Calculated properties

Q: What does r²SCAN + SOC give for electrons in MgTiNi2Sb2 in I-42d (remark: The undoped crystal's own electrons and holes change the coefficient by 10 μV/K or more up to 10¹⁹ per cm³ at 600 K and up to 10²⁰ at 900 K, and the second set's often at heavier doping and lower temperature too. Those values, of which some even have their sign reversed, hang on the gap, and on giving electrons and holes the same relaxation time. HSE06 gives these bands a gap of 0.54 eV)?
A: The highest power factor normalised by the relaxation time at room temperature is 12 ×10¹⁰ W/(m K² s), the highest power factor normalised by the relaxation time at 600 K is 32 ×10¹⁰ W/(m K² s) and the highest power factor normalised by the relaxation time at 900 K is 50 ×10¹⁰ W/(m K² s).

Task: estimate the DFT (r2SCAN) result for Hf2VPd9 in P4/mmm, no. 123.
Answer: total DOS at the Fermi energy calculated with SOC 0.26 per eV per atom

Q: What does DFT (r2SCAN) give for K2BiMoO4(PO4) in Ibca, no. 73?
A: The bulk modulus B is 53 GPa.

Q: What does DFT (PBEsol) give for YCuO3 in R-3c, no. 167?
A: The volume is 10.5 A^3/atom.

Task: estimate the r²SCAN+rVV10 shifted to the HSE06 gap result for Cd2SbP2I in C2/c.
Answer: n∞ 3.01, high-frequency dielectric constant 9.09, refractive index at 589 nm 3.53, long-wavelength Δn 0.038, refractive-index anisotropy at 589 nm 0.123 and photon energy at which the direct absorption coefficient reaches 1 μm⁻¹ 2.35 eV

Q: What does DFT (r2SCAN) give for Ba3In2(PO4)4 in P21/c, no. 14?
A: The ω_max is 1131 1/cm, the highest zone-center longitudinal optical phonon frequency is 1131 1/cm, the ⟨ωph⟩ is 443 1/cm, the Debye temperature from the mean lattice vibrational frequency is 850 K, the largest phonon DOS gap is 301 1/cm and the ZPVE is 82.4 meV/atom.

Task: estimate the DFT (r2SCAN) result for the Sn_Ga–Ga_Zn complex in IGZO in P2/m, no. 10 (an ordered alloy).
Answer: binding energy of the complex (positive = bound) for Ga_Zn⁺ + Sn_Ga⁺ → (Ga_Zn–Sn_Ga)²⁺ -0.36 eV

Q: What does DFT (r2SCAN) give for Sr2RuGaN in P4/mmm?
A: The worst-axis ρ0λ is 16.6 ×10⁻¹⁶ Ω m².